Computed values

Crystal & Symmetry & Case & Method & Result \\
\hline
tetragonal Sn2KCl5(001) surface & I4/mcm & terminated by a half layer of Sn2Cl over 2 Cl, from the bulk band edges & HSE06 & surface IP 6.5 eV \\
orthorhombic PbRb2O3 & Cmc21 & - & r²SCAN & u_rms(O) along a at 298 K 0.143 Å; O rms displacement from equilibrium along b, ⟨u_b²⟩^(1/2), at 298 K 0.149 Å; 298 K rms displacement ⟨u_c²⟩^(1/2) of oxygen atoms 0.131 Å \\
monoclinic AlTiB2O6 & P2/c & - & r²SCAN+U & ρ 3.67 g/cm³; E_compound − E_competing phases 16 meV atom⁻¹ \\
tetragonal HfRb2Br2Cl4 & I4/mmm & - & r²SCAN+rVV10 & electron effective mass for density of states calculations 5.4 m_e; NC (300 K) 3.1e+20 cm^-3; E_CB2 − E_CB1 0.00 eV; effective mass (holes) 1.6 m_e; valence-band density-of-states effective mass 4.0 m_e; effective density of states in the valence band at room temperature 2e+20 cm^-3 \\